## In1 Pt2 Zr1 (Fm-3m)
r2SCAN meta-GGA results
density of states N(E) averaged over approximately E_F ± 0.4 eV: 0.534 states/eV per atom

## Zr2Ti2C3 (C2/m), (001) surface, 15.8 Å film
HSE06 hybrid DFT results
theoretical bandgap energy: 0.0 eV

## Pt3 Y3 Zn1 (Cmcm)
r2SCAN meta-GGA results
4d-projected electron count per Y site in the occupied bands: 2.0
occupied Y 4d band centre relative to E_F: -2.75 eV
5d-projected electron count per Pt site in the occupied bands: 9.1
occupied Pt 5d band centre relative to E_F: -3.66 eV
3d-projected electron count per Zn site in the occupied bands: 10
occupied Zn 3d band centre relative to E_F: -7.53 eV

## ordered YCuSn0.5Ge0.5 (P3m1)
r2SCAN meta-GGA results
ΔH_f: -0.7 eV/atom

## Al1 Mo1 Zr2 (P4/mmm)
r2SCAN meta-GGA results
ΔH_f: -0.3 eV/atom

## Bi1 Ga2 Pd8 (C2/m)
r2SCAN meta-GGA results
ħω_p (intraband, unscreened): 4.91 eV
lowest of the three principal unscreened plasma energies: 4.36 eV
−ε_1/ε_2 at 633 nm: 0.37
solar absorptivity of the opaque material: 36 %
visible transmittance T_vis at a film thickness of 10 nm: 28 %
spectral extent of optical hyperbolicity: 0.00 eV

## alpha-Na2S2 (P-62m), electrons
HSE06+SOC results
maximum power factor divided by relaxation time at 300 K with a Seebeck coefficient magnitude of at least 100 μV/K: 15 ×10¹⁰ W/(m K² s)

## Cs1 Rb1 Te1 (F-43m)
AFQMC results
bulk modulus: 13 GPa